Computed values

AlLaO3 (Imma, no. 74) was studied in r2SCAN, where its unit cell volume (20 atoms) equals 218.2 Å³.

Within r2SCAN, NaBaH2F (Pnma) is found to have a unit cell volume of 337.0 Å³, a number of atoms in the cell of 20 and a volume per atom of 16.85 Å³.

Within r2SCAN, YCuGa2Al4 (P4/mmm) is found to have a unit cell volume of 141.3 Å³, a number of atoms in the cell of 8 and a volume per atom of 17.66 Å³.

NbOsRh2 (C2/m, no. 12) was studied in PBEsol, where its unit cell volume (8 atoms) equals 114.9 Å³ and its volume per atom equals 14.36 Å³.

Zr2TiO6 (P-3m1) was studied in SevenNet-l3i5+D3(BJ) (machine-learned potential), where its unit cell volume equals 95.03 Å³ and its number of atoms in the cell equals 9.

Al5Si (P-62m) was studied in r2SCAN, where its unit cell volume (Z = 1) equals 93.56 Å³.

Ir3La4 (R-3m, no. 166) was studied in r2SCAN, where its unit cell volume (hexagonal axes, Z = 3) equals 544.5 Å³.

Within PBEsol, LaGd5PtMg2 (Amm2) is found to have a unit cell volume (Z = 2) of 507.1 Å³.

Within r2SCANh, alpha-PbO2-type GeO2 is found to have a unit cell volume of 108.2 Å³ and a number of atoms in the cell of 12.

GeMoO8Sc2 (I-4, no. 82) was studied in r2SCAN, where its unit cell volume equals 253.0 Å³ and its number of atoms in the cell equals 24.

Within r2SCAN, AgAu2In (F-43m) is found to have a unit cell volume of 294.3 Å³, a number of atoms in the cell of 16 and a volume per atom of 18.39 Å³.

Within PBE, Co3Ir (P-6m2, no. 187) is found to have a unit cell volume (Z = 1) of 48.46 Å³ and a volume per atom of 12.12 Å³.

GePdSc (P-62m, no. 189) was studied in HSE06, where its unit cell volume equals 153.8 Å³ and its number of atoms in the cell equals 9.

Within r2SCAN+D3(BJ)-ATM, AuBiTe (C2/c, no. 15) is found to have a unit cell volume of 688.6 Å³, a number of atoms in the cell of 24 and a volume per atom of 28.69 Å³.

Within PBEsol, cubic CrF6K2 is found to have a unit cell volume of 542.7 Å³ and a number of atoms in the cell of 36.

tetradymite-type Sb2SeTe2 was studied in LDA, where its unit cell volume (hexagonal axes, Z = 3) equals 445.3 Å³.